Computed values

tetragonal ZnZr₈N₄ (space group I4/m, No. 87) by r2SCAN meta-GGA → mean atoms-in-molecules (AIM) charge on Zn -1.14 e, mean atoms-in-molecules (AIM) charge on Zr 1.12 e, mean atoms-in-molecules (AIM) charge on N -1.95 e
tetragonal ordered BaIn₀.₅Al₃.₅ (space group P4̄m2, No. 115) by r2SCAN meta-GGA → mean atoms-in-molecules (AIM) charge on Ba 1.17 e, mean atoms-in-molecules (AIM) charge on In -0.81 e, mean atoms-in-molecules (AIM) charge on Al -0.22 e
triclinic C₁₈H₁₄F₄I₂N₂S₂ (space group P1̄, No. 2) by r2SCAN+rVV10 → mean atoms-in-molecules (AIM) charge on C 0.20 e, mean atoms-in-molecules (AIM) charge on H 0.06 e, mean atoms-in-molecules (AIM) charge on N -1.30 e, mean atoms-in-molecules (AIM) charge on S 0.24 e, mean atoms-in-molecules (AIM) charge on I 0.20 e, mean atoms-in-molecules (AIM) charge on F -0.68 e
tetragonal RaIF (space group P4/nmm, No. 129) by r2SCAN+rVV10 → mean atoms-in-molecules (AIM) charge on Ra 1.65 e, mean atoms-in-molecules (AIM) charge on I -0.76 e, mean atoms-in-molecules (AIM) charge on F -0.88 e
orthorhombic Ba₈IrPd₃ (space group C222, No. 21) by r2SCAN meta-GGA → mean atoms-in-molecules (AIM) charge on Ba 0.87 e, mean atoms-in-molecules (AIM) charge on Ir -1.93 e, mean atoms-in-molecules (AIM) charge on Pd -1.59 e
hexagonal Y₅Sb₃F (space group P6₃/mcm, No. 193) by r2SCAN meta-GGA → mean atoms-in-molecules (AIM) charge on Y 1.42 e, mean atoms-in-molecules (AIM) charge on Sb -2.06 e, mean atoms-in-molecules (AIM) charge on F -0.91 e
tetragonal ScMn₄As₂ (space group P4₂/mnm, No. 136) by r2SCAN meta-GGA → mean atoms-in-molecules (AIM) charge on Sc 1.55 e, mean atoms-in-molecules (AIM) charge on Mn 0.32 e, mean atoms-in-molecules (AIM) charge on As -1.42 e
K2FeS2F (space group P-3m1) by r2SCAN meta-GGA → mean atoms-in-molecules (AIM) charge on K 0.83 e, mean atoms-in-molecules (AIM) charge on Fe 1.37 e, mean atoms-in-molecules (AIM) charge on S -1.08 e, mean atoms-in-molecules (AIM) charge on F -0.87 e